{"formula": "AgAuF6", "sg": "R-3", "xc": "DFT-r2SCAN", "Fröhlich α (electrons)": 0.403, "binding energy of the electron polaron [meV]": 12, "electron polaron effective mass [m₀]": 1.3, "effective longitudinal optical phonon frequency [meV]": 30}
{"formula": "ordered Sr0.75Ca0.25Se", "sg": "#65", "xc": "r2SCAN+rVV10", "mass-specific isochoric heat capacity at 298 K [J g⁻¹ K⁻¹]": 0.312}
{"formula": "BaCa2ZnO4", "sg": "Cmcm", "xc": "DFT-r2SCAN", "occupation n_5p per Ba atom": 5.9, "occupied Ba 5p band center relative to the valence band maximum [eV]": -11.01, "occupation n_3d per Zn atom": 9.9, "occupied Zn 3d band center relative to the valence band maximum [eV]": -4.97, "occupation n_2p per O atom": 5.4, "occupied O 2p band center relative to the valence band maximum [eV]": -1.28}
{"formula": "ZrWO4", "sg": "#7", "xc": "DFT-HSE06", "softest optical mode frequency at q = 0 (negative if unstable) [cm⁻¹]": 114.6}
{"formula": "CH8CuN2O5P2", "sg": "#15", "xc": "r2SCAN+rVV10", "magnetic moment per atom [μB per atom]": 0.05}
{"formula": "La2Mg3In4", "sg": "#64", "xc": "DFT-r2SCAN", "DOS(E_F) [per eV per atom]": 0.53}
{"formula": "Ca4PdN", "sg": "C2/c", "xc": "DFT-r2SCAN", "mean Bader charge on calcium atoms [e]": 1.21, "mean Bader charge on palladium atoms [e]": -2.72, "mean Bader charge on nitrogen atoms [e]": -2.11}
{"formula": "K3AuC4N4", "sg": "R3c", "xc": "vdW-DF-cx", "volume per atom [Å^3/atom]": 19.4}